Computed values

fully quasi-harmonic phonons in HSE06 (with r²SCAN's k-mesh correction) gives In2Ga3O6N [R3m] an α_V/3 (300 K, full QHA, HSE06) of 5.5 ppm/K.
B3LYP predicts that MnZn6O8 [Fm-3m, cubic] has a maximum spin magnetic moment on a single atom of 2.931 μ_B.
Experimentally, unstrained CdTe (zinc blende, F-43m) has a band gap of 1.5 eV. DFT-HSE06 predicts that cinnabar-type CdTe ((10-10) plane strained biaxially by +1.2%) has a computed minimum direct band gap of 1.075 eV.
HSE06+D3 predicts that LuI3 [P6_3/m, hexagonal] (under +1.8% shear between [0001] and [11-20]) (remark: doubtful: the differences between the cells may be largely numerical noise or rounding) has a m_e* of 0.72 mₑ.